crystal; space group; system; theory; remark; result
KYSiS4; P21; holes; r2SCAN with spin–orbit coupling; -; "thermoelectric power (TEP) at 300 K with doping of 1e+18 per cubic centimetre 659 uV/K; thermoelectric power (TEP) at 300 K with doping of 1e+19 per cubic centimetre 461 uV/K; thermoelectric power (TEP) at 300 K with doping of 1e+20 per cubic centimetre 267 uV/K; thermoelectric power (TEP) at 300 K with doping of 1e+21 per cubic centimetre 88 uV/K"
SrCd2As2; P-3m1; electrons; r2SCAN with spin–orbit coupling; The undoped crystal's own electrons and holes change the coefficient by 10 μV/K or more up to 10¹⁸ per cm³ at 900 K, and the second set's often at heavier doping and lower temperature too. Those values hang on the gap, and on giving electrons and holes the same relaxation time. r2SCAN usually makes a gap too narrow. HSE06 gives these bands a gap of 0.84 eV; "thermoelectric power (TEP) at 300 K with doping of 1e+18 per cubic centimetre -216 uV/K; thermoelectric power (TEP) at 300 K with doping of 1e+19 per cubic centimetre -118 uV/K; thermoelectric power (TEP) at 300 K with doping of 1e+20 per cubic centimetre -47 uV/K"
γ-silver(I) iodide; -; p-type carriers; HSE06 with spin–orbit coupling; -; "thermoelectric power (TEP) at 300 K with doping of 1e+18 per cubic centimetre 505 uV/K; thermoelectric power (TEP) at 300 K with doping of 1e+19 per cubic centimetre 309 uV/K; thermoelectric power (TEP) at 300 K with doping of 1e+20 per cubic centimetre 132 uV/K; thermoelectric power (TEP) at 300 K with doping of 1e+21 per cubic centimetre 36 uV/K"
triclinic BaZnSn2F8; P-1, No. 2; electron transport; HSE06 with spin–orbit coupling; -; "thermoelectric power (TEP) at 300 K with doping of 1e+18 per cubic centimetre -589 uV/K; thermoelectric power (TEP) at 300 K with doping of 1e+19 per cubic centimetre -392 uV/K; thermoelectric power (TEP) at 300 K with doping of 1e+20 per cubic centimetre -210 uV/K; thermoelectric power (TEP) at 300 K with doping of 1e+21 per cubic centimetre -92 uV/K"
Li8TaNb7O24; R3; electrons; HSE06 with spin–orbit coupling; -; "thermoelectric power (TEP) at 300 K with doping of 1e+18 per cubic centimetre -712 uV/K; thermoelectric power (TEP) at 300 K with doping of 1e+19 per cubic centimetre -514 uV/K; thermoelectric power (TEP) at 300 K with doping of 1e+20 per cubic centimetre -320 uV/K; thermoelectric power (TEP) at 300 K with doping of 1e+21 per cubic centimetre -153 uV/K"
tetragonal tungsten digermanide; I4/mmm, No. 139; p-type carriers; HSE06 with spin–orbit coupling; -; "thermoelectric power (TEP) at 300 K with doping of 1e+18 per cubic centimetre -6 uV/K; thermoelectric power (TEP) at 300 K with doping of 1e+19 per cubic centimetre -6 uV/K; thermoelectric power (TEP) at 300 K with doping of 1e+20 per cubic centimetre -5 uV/K; thermoelectric power (TEP) at 300 K with doping of 1e+21 per cubic centimetre 10 uV/K"
monoclinic SrHfF6; P2_1/c, No. 14; p-type carriers; HSE06 with spin–orbit coupling; The holes are so heavy that they may hop rather than move in bands, which the calculation assumes; "thermoelectric power (TEP) at 300 K with doping of 1e+18 per cubic centimetre 819 uV/K; thermoelectric power (TEP) at 300 K with doping of 1e+19 per cubic centimetre 620 uV/K; thermoelectric power (TEP) at 300 K with doping of 1e+20 per cubic centimetre 422 uV/K; thermoelectric power (TEP) at 300 K with doping of 1e+21 per cubic centimetre 222 uV/K"
α-BeH2; Ibam; holes; r2SCAN with spin–orbit coupling; -; "thermoelectric power (TEP) at 300 K with doping of 1e+18 per cubic centimetre 661 uV/K; thermoelectric power (TEP) at 300 K with doping of 1e+19 per cubic centimetre 464 uV/K; thermoelectric power (TEP) at 300 K with doping of 1e+20 per cubic centimetre 275 uV/K; thermoelectric power (TEP) at 300 K with doping of 1e+21 per cubic centimetre 111 uV/K"
cubic Na6(SO4)2ClF; Fm-3m, No. 225; electron transport; r2SCAN with spin–orbit coupling; -; "thermoelectric power (TEP) at 300 K with doping of 1e+18 per cubic centimetre -417 uV/K; thermoelectric power (TEP) at 300 K with doping of 1e+19 per cubic centimetre -225 uV/K; thermoelectric power (TEP) at 300 K with doping of 1e+20 per cubic centimetre -75 uV/K"
InB3O6; C2; electrons; HSE06 with spin–orbit coupling; -; "thermoelectric power (TEP) at 300 K with doping of 1e+18 per cubic centimetre -430 uV/K; thermoelectric power (TEP) at 300 K with doping of 1e+19 per cubic centimetre -237 uV/K; thermoelectric power (TEP) at 300 K with doping of 1e+20 per cubic centimetre -82 uV/K"
BaCuTeF; P4/nmm; electrons; HSE06 with spin–orbit coupling; -; "thermoelectric power (TEP) at 300 K with doping of 1e+18 per cubic centimetre -378 uV/K; thermoelectric power (TEP) at 300 K with doping of 1e+19 per cubic centimetre -190 uV/K; thermoelectric power (TEP) at 300 K with doping of 1e+20 per cubic centimetre -57 uV/K"
Cu2B2SeS3; C2; electrons; HSE06 with spin–orbit coupling; -; "thermoelectric power (TEP) at 300 K with doping of 1e+18 per cubic centimetre -383 uV/K; thermoelectric power (TEP) at 300 K with doping of 1e+19 per cubic centimetre -194 uV/K; thermoelectric power (TEP) at 300 K with doping of 1e+20 per cubic centimetre -69 uV/K; thermoelectric power (TEP) at 300 K with doping of 1e+21 per cubic centimetre -33 uV/K"